Simulation summary

Na2BePH (P21/m) by r²SCAN → average Bader volume of Na 9.8 Å³, average Bader volume of Be 2.8 Å³, average Bader volume of P 43.5 Å³, average Bader volume of H 16.1 Å³
WAl₅ (P6₃22, No. 182) by HSE06 + spin-orbit coupling → Seebeck coefficient α at 300 K without doping 0 μV K⁻¹, Seebeck coefficient α at 600 K without doping 0 μV K⁻¹